Calculated properties

PBE0 predicts that BaSr2O3 (P-3m1) (remark: without LO-TO splitting) has an ω_max(Γ) of 437 cm^-1. r2SCAN meta-GGA gives a configurationally random alloy of Nb1.875Mo0.125O5 (C2/c) a mean absolute spin magnetic moment within Mo atomic spheres of 0.37 μB. r2SCAN meta-GGA predicts that PbTaF7 (P2_1/m) has a number of 2p electrons per fluorine atom in filled states of 5.5 and a DOS-weighted average of E − E_VBM over occupied F 2p states of -2.37 eV. GGA-PBEsol predicts that Li5HF4 (R-3m) (+1% equibiaxial strain in (0001)) (remark: without LO-TO splitting) has an ω_max(Γ) of 1071 cm^-1. GGA-PBEsol gives MgAg2GeS4 (I-42m) (remark: doubtful) a static dielectric constant ε_0 of 9.4. B3PW91 gives open-framework Si (Si24) (Cmcm) (+3.38% shear strain between [010] and [100]) a theoretical energy band gap of 1.49 eV. In experiments on unstrained Si (Si24, orthorhombic, Cmcm), the band gap is 1.3 eV (direct, approximate value). r2SCAN+rVV10 gives As2P (C2/m) a bulk modulus B_0 of 23 GPa. r2SCAN+rVV10 with HSE06 band edges gives an AgAlS2(101) [I-42d]/BeTe(110) [F-43m] heterostructure a barrier height for holes going from AgAlS2 to BeTe of -0.83 eV and a barrier height for electrons going from BeTe to AgAlS2 of -0.02 eV.